Computed values

With r2SCAN, we obtain for CaHfGe2O7 (C2) a Raman shift of the strongest line of 541 1/cm, an area percentage of the strongest Raman peak of 14, a Raman scattering efficiency S of the strongest mode of 37 ×10⁻⁹ per cm per sr, a total Raman scattering efficiency of 270 ×10⁻⁹ per cm per sr and an orientationally averaged clamped-ion permittivity of 3.36.
With r2SCAN shifted to the HSE06 gap, we obtain for CuNb3O8 (P2_1/c) a theoretical offset of the absorption onset above the band gap of 0.09 eV, a direct absorption edge (α = 10 μm⁻¹) of 1.95 eV, an α_direct at λ = 589 nm of 24 per μm and a η_max of an ideal 0.5 μm thick solar cell (direct transitions only) of 24.2 %.
With r2SCAN, we obtain for HfTi2NiRh2Al3 (Amm2) a real part of the dielectric constant at a wavelength of 633 nm of 3.7 and an Im(ε) at 633 nm of 25.
With r2SCAN, we obtain for Y3CoIn3Si2 (P-62m) a mean Bader atomic volume of yttrium of 16.3 Å3, a mean Bader atomic volume of cobalt of 18.0 Å3, a mean Bader atomic volume of indium of 22.9 Å3 and a mean Bader atomic volume of silicon of 27.1 Å3.
Calculations on Nb4CuIn (I422) with r2SCAN-L yield an average DOS within approximately ±0.4 eV of the Fermi level of 0.947 states/eV per atom.
With r2SCAN+rVV10 with HSE06 band edges, we obtain for P63/mmc Mo2GaC(0001) on P42/mnm SnO2(100) (remark: this method failed a lab check: a barrier's change between two metals on one substrate) a Schottky barrier to the conduction band of -0.309 eV and a Schottky barrier to the valence band of 3.16 eV.
With r2SCAN+rVV10, we obtain for Rb8Br3Cl4 (C2/m) a number of electrons outside the atoms per formula unit of 0.47.
Calculations on Ru3CoAl4 (I4/mmm) with revTPSS yield an average DOS within approximately ±0.2 eV of the Fermi level of 0.642 states/eV per atom.
Calculations on LaPdGa2Si (Imm2) with PBEsol yield an average volume per atom of 18.5 Å³ per atom.
Calculations on Ti8N5 (P-4m2) with r2SCAN yield a mean Bader atomic volume of titanium of 11.5 Å3 and a mean Bader atomic volume of nitrogen of 11.6 Å3.
Calculations on NbMoO4 (P2_1) with r2SCAN yield an incompressibility of 256 GPa.
Calculations on CaMgF4 (C2/c) (at 300 K) with r2SCAN yield a κ_L of 4.3 W/m-K, an isotopically pure lattice thermal conductivity of 4.3 W/m-K, a lattice contribution to the thermal conductivity with 100 nm grains of 3.6 W/m-K, a lattice component of thermal diffusivity of 1.5 mm²/s, a C_V of 2.85 MJ/(m³ K) and a C_v-weighted anharmonic phonon linewidth as % of frequency of 3.1.
With PBEsol, we obtain for Pu3Sn (P4mm) an average DOS within approximately ±0.4 eV of the Fermi level of 3.283 states/eV per atom and a largest atomic spin magnetic moment of 4.989 Bohr magnetons.
With DD-RSH-CAM, we obtain for a P-site vacancy (V_P) in InAl3P4 (P-43m) a (3+/+) transition level above the valence band of 0.45 eV, a (3+/+) transition level below the conduction band of 2.11 eV, a (+/0) donor level above the valence band of 1.78 eV, a donor ionization energy (+/0) of 0.78 eV, an acceptor ionization energy (0/-) of 1.82 eV and a (0/-) acceptor level below the conduction band of 0.74 eV.
With HSE06, we obtain for AuAlS2 (C2/c) a theoretical direct band gap of 2.068 eV.
Calculations on Ag2HgSnSe3S (Cm) with HSE06+SOC yield an intrinsic carrier concentration at 300 K of 5e+13 per cm³, an intrinsic carrier concentration at 600 K of 4.9e+16 per cm³ and an intrinsic carrier concentration at 900 K of 7e+17 per cm³.